DFT results

According to r2SCAN, In3AlN2Sb2 in Pm has a volume of the unit cell of 163.7 Å³ and a number of formula units Z of 1.
At the r2SCAN+rVV10 level, Ti₂Nb₃Ni₅ in P4/mmm, no. 123 shows a volume of the unit cell (10 atoms) of 136.9 Å³ and a volume per atom of 13.69 Å³.